K2CaThSe4 (P2/m), at 300 K by r2SCAN+rVV10 -> median speed (heat carriers along the worst direction) 1.0 km/s, median lifetime (heat carriers along the worst direction) 11 ps
Sr2MnHfS5 (Cmc21), at 600 K by r2SCAN meta-GGA -> median speed (heat carriers along the worst direction) 1.4 km/s, median lifetime (heat carriers along the worst direction) 8.1 ps
GeSbSe (Pnna), at 300 K by r2SCAN+rVV10 -> median speed (heat carriers along the worst direction) 0.97 km/s, median lifetime (heat carriers along the worst direction) 84 ps
SnSeS (C2/m), at 300 K by r2SCAN+rVV10 -> median speed (heat carriers along the worst direction) 1.3 km/s, median lifetime (heat carriers along the worst direction) 83 ps
Ca2NCl (R-3m), at 300 K by r2SCAN meta-GGA -> median speed (heat carriers along the best direction) 2.4 km/s, median lifetime (heat carriers along the best direction) 3.9 ps
Ba2ScGaS5 (Cmc21), at 300 K by r2SCAN+rVV10 -> median speed (heat carriers along the best direction) 1.6 km/s, median lifetime (heat carriers along the best direction) 9.5 ps
Na2Cr2TiS6 (C2/m), at 300 K by r2SCAN meta-GGA -> median speed (heat carriers along the worst direction) 1.5 km/s, median lifetime (heat carriers along the worst direction) 5.7 ps
CaTa2O6 (C2/m), at 600 K by r2SCAN meta-GGA -> median speed (heat carriers along the worst direction) 1.5 km/s, median lifetime (heat carriers along the worst direction) 5.0 ps
ThNF (R-3m), at 600 K by r2SCAN meta-GGA -> median speed (heat carriers along the best direction) 2.0 km/s, median lifetime (heat carriers along the best direction) 5.7 ps
YBO2Te (Cmc21), at 300 K by r2SCAN meta-GGA -> median speed (heat carriers) 2.9 km/s
Ga4TiO8 (C2/m), at 300 K by r2SCAN meta-GGA -> median speed (heat carriers along the best direction) 3.0 km/s, median lifetime (heat carriers along the best direction) 5.6 ps
Cu2CrS4 (I-42m), at 300 K by r2SCAN+rVV10 -> median speed (heat carriers along the worst direction) 1.4 km/s, median lifetime (heat carriers along the worst direction) 41 ps
GaCrS3 (Pnma), at 600 K by r2SCAN meta-GGA -> median speed (heat carriers along the worst direction) 1.8 km/s, median lifetime (heat carriers along the worst direction) 38 ps
LiInF4 (Pbcn), at 300 K by r2SCAN meta-GGA -> median speed (heat carriers along the best direction) 2.0 km/s, median lifetime (heat carriers along the best direction) 5.8 ps
InAsS (P21/m), at 300 K by r2SCAN+rVV10 -> median speed (heat carriers along the best direction) 1.7 km/s, median lifetime (heat carriers along the best direction) 2.0 ps
WMoSe2S2 (P3m1), at 600 K by r2SCAN+rVV10 -> median speed (heat carriers along the best direction) 2.5 km/s, median lifetime (heat carriers along the best direction) 21 ps
HoAsS (Pnma), at 600 K by r2SCAN meta-GGA -> median speed (heat carriers along the best direction) 1.7 km/s, median lifetime (heat carriers along the best direction) 4.9 ps
SrY2S4 (Pnma), at 300 K by r2SCAN meta-GGA -> median speed (heat carriers along the worst direction) 1.9 km/s, median lifetime (heat carriers along the worst direction) 10 ps
NaNiIO6 (P312), at 600 K by r2SCAN meta-GGA -> median speed (heat carriers along the worst direction) 1.4 km/s, median lifetime (heat carriers along the worst direction) 5.7 ps
YbBi2O4I (P4/mmm), at 300 K by r2SCAN meta-GGA -> median speed (heat carriers along the best direction) 1.7 km/s, median lifetime (heat carriers along the best direction) 11 ps
YbOBr (P4/nmm), at 600 K by r2SCAN+rVV10 -> median speed (heat carriers along the worst direction) 0.83 km/s, median lifetime (heat carriers along the worst direction) 16 ps
NaBS2O8 (P2/c), at 300 K by r2SCAN meta-GGA -> median speed (heat carriers along the best direction) 2.3 km/s
Sr2MnZrS5 (Cmc21), at 300 K by r2SCAN meta-GGA -> median speed (heat carriers along the best direction) 1.5 km/s, median lifetime (heat carriers along the best direction) 4.2 ps
GdPS (Pnma), at 300 K by r2SCAN meta-GGA -> median speed (heat carriers along the worst direction) 1.9 km/s, median lifetime (heat carriers along the worst direction) 24 ps